Within r2SCAN+rVV10, against HSE06's band edges, S on Cl's site in Ag2HfI2Cl4 (P2/c) is found to have a dopant acceptor ionization energy EA − EV of 0.20 eV and a depth of the deepest CTL from the closest band edge of 0.20 eV.